Computed values

Calculations on HfNiAl2 (P4/mmm) with r2SCAN yield an imaginary part of the interband dielectric function at 3 eV of 15 and an imaginary part of the interband dielectric function at 5 eV of 11.